Computed values

MgRhPtAl [F4̄3m, no. 216]
functional: DFT (r2SCAN)
formation energy per atom: -1.0 eV per atom

Zr₂Ge [P6̄2m, no. 189], V_Zr[0] defect, 3g site at (0.74, 0, 0.5), under Zr-rich conditions
functional: DFT (r2SCAN)
ΔEf without atomic relaxation: 3.19 eV

LiNi₂AtO₆ [R3, no. 146]
functional: r2SCAN+U
hull distance: 83 meV per atom
density: 6.49 g/cc
E_form (SOC): -0.898 eV per atom

NdBiO2Cl2 [P4mm]
functional: hybrid DFT (HSE06)
remark: 4f levels left out
calculated minimum direct band gap: 3.92 eV